Simulation summary

Crystal  Symmetry  System  Theory  Result
AgHg2PO4  Pbam  -  r²SCAN  rms displacement at 298 K (P, a) 0.094 Å; rms displacement at 298 K (P, b) 0.086 Å; rms displacement at 298 K (P, c) 0.077 Å; rms displacement at 298 K (O, a) 0.128 Å; rms displacement at 298 K (O, b) 0.116 Å; rms displacement at 298 K (O, c) 0.099 Å
double perovskite strontium magnesium molybdate  #87  CB electrons  r²SCAN + SOC  Seebeck coefficient at 600 K (doping 1e+18 per cm³) -739 μV/K; Seebeck coefficient at 600 K (doping 1e+19 per cm³) -541 μV/K; Seebeck coefficient at 600 K (doping 1e+20 per cm³) -345 μV/K; Seebeck coefficient at 600 K (doping 1e+21 per cm³) -164 μV/K